Simulation summary

Q: What does Boltzmann equation in PET-OMat, on a structure that the potential relaxed and DFT didn't give for GdLaO2 in #166 (temperature: 300) (remark: without scattering by electrons or spins; metallic, and in good metals electrons carry most of the heat; the lattice part leaves out scattering by electrons, so may be too high)?
A: The lattice thermal conductivity along the b axis at 300 K from the Boltzmann transport equation with a machine-learning potential is 19.07 W/m·K and the κL,c(300 K) from MLIP + phonon BTE is 13.21 W/m·K.